Within r²SCAN, the (110) surface plane of tetragonal TaMo₈ [I4/mmm, #139] (t_film = 13.3 Å) is found to have a mean density of states in a window of roughly ±0.2 eV centred on E_F of 0.709 states/eV per atom. Cs2Pb2I5Br [Amm2] was studied in r²SCAN+rVV10, where its mean Cs Bader volume equals 43.2 Å3, its mean Pb Bader volume equals 25.9 Å3, its mean I Bader volume equals 54.4 Å3 and its mean Br Bader volume equals 42.0 Å3. triclinic As₇P [P1, #1] was studied in vdW-DF2, where its G_H equals 9.42 GPa, its modulus of elasticity (Hill average) equals 24.79 GPa, its mixing energy relative to P and As in the Cmce structure equals 13.58 meV atom⁻¹ and its Poisson's ratio ν_H in the Hill approximation equals 0.316. Within a dielectric-dependent hybrid + spin-orbit coupling, a β-Al₁.₅In₀.₅O₃/β-Al₀.₅Ga₁.₅O₃ heterostructure grown on β-Al₁.₅In₀.₅O₃(010) (remark: this method failed a lab check: barrier for holes) is found to have a band offset VBM(first layer) − VBM(second layer) of -0.323 eV.